Calculated properties

## indium gallium zinc oxide glass (In0.63Ga0.27Zn0.1O1.45)
r2SCAN+rVV10 results
remark: a learned potential made the glass
S_vib(300 K): 2.61 k_B per atom
ZPE: 62.7 meV atom⁻¹

## Si–Sb–Te–Se glass (8 at.% Si, 59 at.% Sb, 28 at.% Te and 5 at.% Se)
r2SCAN+rVV10 results
remark: a learned potential made the glass
S_vib(300 K): 5.60 k_B per atom
ZPE: 21.3 meV atom⁻¹

## ZrSiTiOx glass (Zr:Si:Ti = 58:23:19)
r2SCAN+rVV10 results
remark: a learned potential made the glass
S_vib(300 K): 2.08 k_B per atom
ZPE: 77.9 meV atom⁻¹

## SiAlOx glass (Si:Al = 90:10)
r2SCAN+rVV10 results
remark: a learned potential made the glass
S_vib(300 K): 1.67 k_B per atom
ZPE: 104 meV atom⁻¹

## silicon yttrium aluminum oxynitride glass (Si0.63Y0.25Al0.12O1.253N0.374)
r2SCAN+rVV10 results
remark: a learned potential made the glass
S_vib(300 K): 1.76 k_B per atom
ZPE: 94.3 meV atom⁻¹

## silicon-carbon glass (46 at.% Si and 54 at.% C, 2.310 g/cc)
r2SCAN+rVV10 results
remark: a learned potential made the glass
S_vib(300 K): 1.36 k_B per atom
ZPE: 98.4 meV atom⁻¹

## amorphous As39Ge30Se31
r2SCAN+rVV10 results
remark: a learned potential made the glass
S_vib(300 K): 4.59 k_B per atom
ZPE: 28.6 meV atom⁻¹

## Zn0.63Ga0.22Si0.15Ox glass
r2SCAN+rVV10 results
remark: a learned potential made the glass
S_vib(300 K): 2.53 k_B per atom
ZPE: 69.9 meV atom⁻¹

## Mo–Ni–Nb glass (56 at.% Mo, 32 at.% Ni and 12 at.% Nb)
r²SCAN results
remark: a learned potential made the glass
S_vib(300 K): 3.93 k_B per atom
ZPE: 32.1 meV atom⁻¹

## amorphous Si40N35H25 at 2.564 g/cm³
r2SCAN+rVV10 results
remark: a learned potential made the glass
S_vib(300 K): 1.182 k_B per atom
ZPE: 135 meV atom⁻¹

## amorphous Hf84Mg16 oxynitride with 49% N
r2SCAN+rVV10 results
remark: a learned potential made the glass
S_vib(300 K): 2.45 k_B per atom
ZPE: 67.9 meV atom⁻¹

## amorphous Si75Zr25 oxynitride with 40% N
r2SCAN+rVV10 results
remark: a learned potential made the glass
S_vib(300 K): 1.66 k_B per atom
ZPE: 98.1 meV atom⁻¹

## amorphous Hf93Pb7 oxide
r2SCAN+rVV10 results
remark: a learned potential made the glass
S_vib(300 K): 2.55 k_B per atom
ZPE: 65.8 meV atom⁻¹

## Si0.61Ti0.25Al0.08Zr0.06Ox glass
r2SCAN+rVV10 results
remark: a learned potential made the glass
S_vib(300 K): 1.85 k_B per atom
ZPE: 94.2 meV atom⁻¹

## W–Y–Pd–Al glass (51 at.% W, 20 at.% Y, 17 at.% Pd and 12 at.% Al)
r²SCAN results
remark: a learned potential made the glass; the alloy has partly unmixed
S_vib(300 K): 4.57 k_B per atom
ZPE: 26.8 meV atom⁻¹

## Ca–Ti–La glass (64 at.% Ca, 26 at.% Ti and 10 at.% La)
r²SCAN results
remark: a learned potential made the glass; the alloy has partly unmixed
S_vib(300 K): 5.02 k_B per atom
ZPE: 23.3 meV atom⁻¹

## TiSiHfOx glass (Ti:Si:Hf = 39:37:24)
r2SCAN+rVV10 results
remark: a learned potential made the glass
S_vib(300 K): 2.02 k_B per atom
ZPE: 84.3 meV atom⁻¹

## Ge–Te–Se glass (19 at.% Ge, 73 at.% Te and 8 at.% Se)
r2SCAN+rVV10 results
remark: a learned potential made the glass
S_vib(300 K): 5.83 k_B per atom
ZPE: 19.7 meV atom⁻¹

## Bi0.46W0.4Te0.14Ox glass
r2SCAN+rVV10 results
remark: a learned potential made the glass
S_vib(300 K): 3.07 k_B per atom
ZPE: 63.4 meV atom⁻¹

## Sn0.69Si0.23In0.08Ox glass
r2SCAN+rVV10 results
remark: a learned potential made the glass
S_vib(300 K): 2.26 k_B per atom
ZPE: 76.3 meV atom⁻¹

## InZnAlOx glass (In:Zn:Al = 81:12:7)
r2SCAN+rVV10 results
remark: a learned potential made the glass
S_vib(300 K): 2.67 k_B per atom
ZPE: 61.3 meV atom⁻¹

## TiYOx glass (Ti:Y = 88:12)
r2SCAN+rVV10 results
remark: a learned potential made the glass
S_vib(300 K): 2.09 k_B per atom
ZPE: 73.4 meV atom⁻¹

## amorphous Al77La23 oxide
r2SCAN+rVV10 results
remark: a learned potential made the glass
S_vib(300 K): 1.97 k_B per atom
ZPE: 81.9 meV atom⁻¹

## amorphous In92Si8 oxide
r2SCAN+rVV10 results
remark: a learned potential made the glass
S_vib(300 K): 2.63 k_B per atom
ZPE: 63.8 meV atom⁻¹